DFT results

Compound, Space group, Case, measured, Method, γ_surf [J m-2]
half-Heusler MgPdSb, F-43m, (111) surface, -, r2SCAN+rVV10, 1.1
spinel MgRh₂O₄(2 1 1) surface, -, -, -, r2SCAN+rVV10, 2.2
rock-salt ScN, Fm-3m, "(001) surface, 11.2 Å film", -, DFT-PBEsol, 1.4
gamma-gallium(2 2 1) surface, Cmcm, -, Ga (Cmce): mean surface energy 0.77 J/m² (293 K), DFT (r2SCAN), 0.6
WNiB(1 1 1) surface, Cmcm, no spin, -, DFT (r2SCAN), 2.6
MgZnSe₂(101̄0) surface, P6₃mc, 7.2 Å film, -, DFT-PBE, 0.4
Th₂PtSnGe₂(0 0 1) surface, Imm2, -, -, r2SCAN+rVV10, 1.1
AgAlGeSe₄(0 0 1) surface, I4̄, -, -, r2SCAN+rVV10, 0.7